With HSE06 hybrid DFT, we obtain for rhombohedral ordered IrPTe0.75S0.25 in R3 (+3% isotropic strain within the (0001) plane) a lowest zone-centre optic mode frequency (negative when imaginary) of 97.00 cm-1.
Calculations on Zn2AlBiO6 in R3 (-1% biaxial strain in the (11-20) plane) with GGA-PBEsol yield a lowest zone-centre optic mode frequency (negative when imaginary) of 122.5 cm-1.
Calculations on SrCaBi4O8 in Cm (-1.2% biaxial strain in the (100) plane) with r2SCAN+D3(BJ) yield a lowest zone-centre optic mode frequency (negative when imaginary) of 35.19 cm-1.
With rVV10, we obtain for Pb2SnI6 in C2/m a lowest zone-centre optic mode frequency (negative when imaginary) of 19.91 cm-1.
Calculations on cubic Rb4AuCl3 in Pm-3m with GGA-PBEsol yield a lowest zone-centre optic mode frequency (negative when imaginary) of 26.29 cm-1, an average high-frequency dielectric constant of 2.751, a mean long-wavelength refractive index of 1.659 and an extraordinary minus ordinary refractive index of 0.000.
With DFT-LDA, we obtain for trigonal Y3Sb2Te in P-3m1 a lowest zone-centre optic mode frequency (negative when imaginary) of 85.79 cm-1.
Calculations on In2Al2SbAs3 in P-4m2 with DFT-LDA yield a lowest zone-centre optic mode frequency (negative when imaginary) of 36.17 cm-1.
Calculations on PtPb2 in Fm-3m (on the lattice of PtIn2) with HSE06 hybrid DFT yield a lowest zone-centre optic mode frequency (negative when imaginary) of 129.5 cm-1.
Calculations on tetragonal ordered Ge0.5Si0.5C in P-4m2 (P = 2 GPa) with r2SCAN meta-GGA yield a lowest zone-centre optic mode frequency (negative when imaginary) of 297.7 cm-1, an average lattice thermal conductivity at 300 K of 243.4 W/mK, a 300 K lattice thermal conductivity (LTC) transverse to the c axis of 263.7 W/mK, a c-axis κ_lat at 300 K of 202.9 W/mK and an isotopically pure lattice thermal conductivity κ_pure at 300 K, averaged over x, y and z of 378.2 W/mK.
Calculations on monoclinic Al2S3 in C2/m with GGA-PBEsol yield a lowest zone-centre optic mode frequency (negative when imaginary) of 107.4 cm-1, an average lattice thermal conductivity at 300 K of 3.162 W/mK and an isotopically pure lattice thermal conductivity κ_pure at 300 K, averaged over x, y and z of 3.167 W/mK.
Calculations on rocksalt YN in Fm-3m (+0.5% isotropic strain within the (001) plane) with PET-OMAD-S (machine-learned potential) yield a lowest zone-centre optic mode frequency (negative when imaginary) of 217.7 cm-1.
With rVV10, we obtain for monoclinic ordered InSbSe0.5S0.5Te2 in P2/m a lowest zone-centre optic mode frequency (negative when imaginary) of -33.41 cm-1.
With r2SCAN meta-GGA, we obtain for orthorhombic Rb2NaAgTiSe4 in C222 a lowest zone-centre optic mode frequency (negative when imaginary) of 13.40 cm-1, an average high-frequency dielectric constant of 4.150 and a mean long-wavelength refractive index of 2.037.
With PET-OMat-S (machine-learned potential), we obtain for tetragonal HfTaNi2Ge4 in P4mm a lowest zone-centre optic mode frequency (negative when imaginary) of 76.58 cm-1.
Calculations on orthorhombic Cs2TiSe3 in Cmcm (lattice fixed to that of Cs2ZrSe3) with MACE-MPA-0+D3(BJ) (machine-learned potential) yield a lowest zone-centre optic mode frequency (negative when imaginary) of 19.10 cm-1.
With DFT-LDA, we obtain for La2NiP2 in I4/mmm a lowest zone-centre optic mode frequency (negative when imaginary) of 59.08 cm-1.
With r2SCAN meta-GGA, we obtain for hexagonal Ti4In3 in P6/mmm a lowest zone-centre optic mode frequency (negative when imaginary) of 60.51 cm-1.
With rVV10, we obtain for rhombohedral MgTl2S4 in R-3m (lattice fixed to that of MgTl2Se4) a lowest zone-centre optic mode frequency (negative when imaginary) of 18.52 cm-1.
Calculations on orthorhombic SiGe2 in Pnnm with HSE12s yield a lowest zone-centre optic mode frequency (negative when imaginary) of 64.42 cm-1.
Calculations on monoclinic GaSb3SeTe5 in Pm with PET-OMat-S+D3(BJ) (machine-learned potential) yield a lowest zone-centre optic mode frequency (negative when imaginary) of 33.20 cm-1.
With GGA-PBEsol, we obtain for monoclinic PbCdSn2Se4 in P2/m a lowest zone-centre optic mode frequency (negative when imaginary) of 34.11 cm-1.
With PET-MAD-S 1.6 (machine-learned potential), we obtain for orthorhombic LiInS in Cmcm a lowest zone-centre optic mode frequency (negative when imaginary) of 50.08 cm-1.
With SevenNet-l3i5 (machine-learned potential), we obtain for trigonal ordered In0.25Al0.75Sb in P3m1 a lowest zone-centre optic mode frequency (negative when imaginary) of 29.32 cm-1.
Calculations on Cd2ZrN2 in P-3m1 with GGA-PBEsol yield a lowest zone-centre optic mode frequency (negative when imaginary) of 55.87 cm-1.